DFT results

Within PBEsol + spin-orbit coupling, cubic IrSn2 (Fm-3m) is found to have a phonon-limited resistivity at 300 K of 18.0 μΩ cm.
Within PBEsol, cubic Fe15Co (Pm-3m) is found to have a phonon-limited resistivity at 300 K of 10.0 μΩ cm.
Ni2ZrAl (Fm-3m) was studied in r2SCAN, where its phonon-limited resistivity at 300 K equals 58.0 μΩ cm.
Within r2SCAN, tetragonal Hf2Zr3Cu (P4/mmm) is found to have a phonon-limited resistivity at 300 K of 59.1 μΩ cm.
hexagonal Sc4SeS3 (P6_3/mmc) was studied in r2SCAN, where its phonon-limited resistivity at 300 K equals 58.0 μΩ cm.
tetragonal Pd2GeSi (P4mm) was studied in PBEsol, where its phonon-limited resistivity at 300 K equals 11.8 μΩ cm.
Within r2SCAN, AlRh (Cmmm) is found to have a phonon-limited resistivity at 300 K of 4.2 μΩ cm.
Within PBEsol + spin-orbit coupling, tetragonal HfPdPtAu (I-4m2) is found to have a phonon-limited resistivity at 300 K of 8.9 μΩ cm.
tetragonal SrPtGe3 (I4mm) was studied in r2SCAN, where its phonon-limited resistivity at 300 K equals 22.0 μΩ cm.
α-Zr was studied in r2SCAN, where its phonon-limited resistivity at 300 K equals 42.0 μΩ cm. Measurements on it find a resistivity of 40 μΩ cm (hcp, 293 K).
Within r2SCAN, SrGa4 (I4/mmm) is found to have a phonon-limited resistivity at 300 K of 19.0 μΩ cm.
Within r2SCAN, tetragonal YPd2Si2 (I4/mmm) is found to have a phonon-limited resistivity at 300 K of 14.0 μΩ cm.